Simulation summary

- Cs₃Sr₂CeSe₆ (C2/m, no. 12): r2SCAN+rVV10 NN Ce–Se separation 2.87 Å, NN Sr–Se separation 3.10 Å, NN Cs–Se separation 3.57 Å
- Y₂Pt₃AgSi₄ (P4̄m2, no. 115): DFT-r2SCAN NN Pt–Si separation 2.38 Å, NN Ag–Si separation 2.52 Å, NN Y–Si separation 3.17 Å
- K₃Co(CN)₆ (P2₁/c, no. 14): DFT-r2SCAN NN C–N separation 1.16 Å, NN Co–C separation 1.87 Å, NN K–N separation 2.78 Å
- ScCu₂Al₂ (I4/mmm, no. 139): DFT-r2SCAN first-neighbor distance r(Cu–Cu) 2.29 Å, NN Cu–Al separation 2.43 Å, NN Sc–Cu separation 3.00 Å
- CaLaMgNbO₆ (Cm, no. 8): DFT-r2SCAN NN Nb–O separation 1.97 Å, NN Mg–O separation 2.05 Å, NN La–O separation 2.34 Å, NN Ca–O separation 2.35 Å
- Rb₃Nd₂DySe₆ (C2/m, no. 12): r2SCAN+rVV10 NN Dy–Se separation 2.89 Å, NN Nd–Se separation 2.97 Å, NN Rb–Se separation 3.40 Å
- Hf₃CrPt₁₂ (P4/mmm, no. 123): DFT-r2SCAN NN Hf–Pt separation 2.78 Å, NN Cr–Pt separation 2.79 Å, first-neighbor distance r(Pt–Pt) 2.79 Å
- RhPtGe2 (P21/m): DFT-r2SCAN NN Rh–Ge separation 2.43 Å, NN Pt–Ge separation 2.50 Å
- AsPoBr (P3m1, no. 156): r2SCAN+rVV10 NN As–Po separation 2.84 Å, NN As–Br separation 3.00 Å
- C₁₆H₁₆N₂O₅Zn (P1̄, no. 2): r2SCAN+rVV10 NN H–O separation 0.97 Å, NN H–C separation 1.08 Å, NN C–O separation 1.25 Å, first-neighbor distance r(C–C) 1.33 Å, NN N–C separation 1.34 Å, NN Zn–O separation 1.98 Å
- Sc₃NbSn₂C₂ (P3m1, no. 156): DFT-r2SCAN NN Nb–C separation 2.23 Å, NN Sc–C separation 2.26 Å, NN Nb–Sn separation 2.99 Å, NN Sc–Sn separation 3.12 Å
- AgGa₆Al₅ (C2/m, no. 12): DFT-r2SCAN NN Ga–Al separation 2.68 Å, NN Ag–Ga separation 2.73 Å